* C₁₂H₂₀N₂O₂ [C2/c]: r2SCAN+rVV10 minimum C–H interatomic distance 1.09 Å, minimum O–N interatomic distance 1.28 Å, minimum C–N interatomic distance 1.49 Å
* Li₂La₂Rh₄B [I4/mmm]: r2SCAN minimum Rh–B interatomic distance 2.08 Å, minimum Li–B interatomic distance 2.40 Å, minimum La–Rh interatomic distance 2.95 Å
* La₃RhAu [Cmcm]: r2SCAN minimum La–Rh interatomic distance 2.86 Å, minimum La–Au interatomic distance 3.10 Å
* Ca5Ag2Cd [I4/mcm]: r2SCAN distance between nearest silver atoms 2.85 Å, minimum Ca–Ag interatomic distance 3.19 Å, minimum Ca–Cd interatomic distance 3.41 Å
* Cr₃SnS₈ [R3̄m]: r2SCAN minimum Cr–S interatomic distance 2.37 Å, minimum Sn–S interatomic distance 2.55 Å
* orthorhombic perovskite BaTiO₃: r2SCAN minimum Ti–O interatomic distance 1.85 Å, minimum Ba–O interatomic distance 2.77 Å
* NdTmS₃ [P2₁/m]: r2SCAN minimum Tm–S interatomic distance 2.60 Å, minimum Nd–S interatomic distance 2.82 Å
* C₁₂H₁₅N₅O₃ [P1̄]: r2SCAN+rVV10 minimum H–N interatomic distance 1.03 Å, minimum C–H interatomic distance 1.08 Å, minimum C–N interatomic distance 1.16 Å, minimum C–O interatomic distance 1.22 Å, distance between nearest carbon atoms 1.39 Å
* TiCrCo [Imma]: r2SCAN distance between nearest chromium atoms 2.30 Å, minimum Cr–Co interatomic distance 2.40 Å, minimum Ti–Co interatomic distance 2.74 Å
* InCrO₂ [R3̄m]: r2SCAN+U minimum Cr–O interatomic distance 2.00 Å, minimum In–O interatomic distance 2.25 Å
* Gd4Co3Ga16 [P4/mmm]: r2SCAN minimum Co–Ga interatomic distance 2.38 Å, distance between nearest gallium atoms 2.52 Å, minimum Gd–Ga interatomic distance 2.99 Å
* Sc₄C₂BiS [P6̄m2]: r2SCAN minimum Sc–C interatomic distance 2.29 Å, minimum Sc–S interatomic distance 2.65 Å, minimum Sc–Bi interatomic distance 3.19 Å
* MnAmTeO₆ [C2/c]: r2SCAN+U minimum Te–O interatomic distance 1.91 Å, minimum Mn–O interatomic distance 1.94 Å, minimum Am–O interatomic distance 2.30 Å
* KBaMnO₄ [Pnma]: r2SCAN+U minimum Mn–O interatomic distance 1.69 Å, minimum Ba–O interatomic distance 2.69 Å, minimum K–O interatomic distance 2.78 Å
* La₂MnRh₄Ge₃ [P4̄m2]: r2SCAN minimum Rh–Ge interatomic distance 2.49 Å, minimum Mn–Rh interatomic distance 2.52 Å, minimum La–Rh interatomic distance 3.23 Å
* NaInI₄ [P2₁/c]: r2SCAN+rVV10 minimum In–I interatomic distance 2.71 Å, minimum Na–I interatomic distance 3.12 Å
* Mg₇Pd₂Ga₂ [C2/m]: r2SCAN minimum Mg–Pd interatomic distance 2.68 Å, minimum Pd–Ga interatomic distance 2.73 Å
* Bi₂MnPdO₆ [R3]: r2SCAN+U minimum Pd–O interatomic distance 2.03 Å, minimum Mn–O interatomic distance 2.04 Å, minimum Bi–O interatomic distance 2.31 Å
* PrCo₂In [Pmma]: r2SCAN distance between nearest cobalt atoms 2.45 Å, minimum Co–In interatomic distance 2.80 Å, minimum Pr–Co interatomic distance 2.80 Å
* Ti₃Mn₂Ru [P4/mmm]: r2SCAN minimum Ti–Mn interatomic distance 2.62 Å, minimum Ti–Ru interatomic distance 2.64 Å
* KLiCu2Cl4 [I222]: r2SCAN+rVV10 minimum Cu–Cl interatomic distance 2.15 Å, minimum Li–Cl interatomic distance 2.37 Å, minimum K–Cl interatomic distance 3.21 Å
* Hf3Ni2IrGa3 [P-62m]: r2SCAN minimum Ni–Ga interatomic distance 2.54 Å, minimum Ir–Ga interatomic distance 2.57 Å, minimum Hf–Ni interatomic distance 2.72 Å
* La2FeC2 [Pnma]: r2SCAN minimum Fe–C interatomic distance 1.80 Å, minimum La–C interatomic distance 2.59 Å
* RbAuBr₂Cl [I4/mmm]: r2SCAN+rVV10 minimum Au–Cl interatomic distance 2.32 Å, minimum Au–Br interatomic distance 2.49 Å, minimum Rb–Br interatomic distance 3.80 Å